Within r2SCAN, Al₂Ga₃N₃Sb₂ (#8) is found to have an average Sb-site bond length (4 nearest neighbors) of 2.776 Å.